With r2SCAN+U, we obtain for SrNp4O12 [C2/m] a total magnetic moment per atom of 0.00 μB/atom.

With r2SCAN+rVV10, we obtain for Y2CTe [R-3m] a total magnetic moment per atom of 0.00 μB/atom.